compound, symmetry, functional, result
Bi₂Yb₂KCs, #99, DFT-HSE06, calculated smallest direct gap 1.34 eV; calculated band gap including spin-orbit coupling 0.86 eV; calculated SOC-corrected minimum direct gap 0.86 eV
MgGa2SiN4, I-42m, DFT-HSE06, calculated smallest direct gap 4.37 eV; calculated band gap including spin-orbit coupling 4.19 eV
Ti₂LiCl₆, #12, DFT-HSE06, calculated smallest direct gap 1.21 eV
HfNa₂Br₆, #162, DFT-HSE06, calculated smallest direct gap 4.45 eV; calculated band gap including spin-orbit coupling 4.24 eV; calculated SOC-corrected minimum direct gap 4.29 eV